[r²SCAN] Ba2PdO3 in Immm: conventional cell volume = 210.2 Å³, number of atoms in the cell = 12, volume per atom = 17.52 Å³
[GGA-PBE] barium iridium oxide (BaIrO3) in Pnma: conventional cell volume = 307.6 Å³, number of formula units Z = 4
[GGA-PBEsol] Fe2Co6PdPtNi6 in I-42m: conventional cell volume = 355.2 Å³, number of atoms in the cell = 32
[HSE] lead tin mercury sulfide (Pb3SnHgS5) in R3m: conventional cell volume (hexagonal axes, 30 atoms) = 745.9 Å³
[r2SCAN+rVV10] Ba4(Se2)(HF2)2F4 in I4/mmm: conventional cell volume (Z = 2) = 632.0 Å³, volume per atom = 19.75 Å³
[r2SCAN+rVV10] Pb7S6Se in C2/m: conventional cell volume = 744.7 Å³, number of atoms in the cell = 28
[r²SCAN] MAX-phase Zr2InN: conventional cell volume = 139.8 Å³, number of formula units Z = 2
[r2SCAN+rVV10] mercury beryllium selenide (HgBe4Se5) in Cc: conventional cell volume (Z = 4) = 760.4 Å³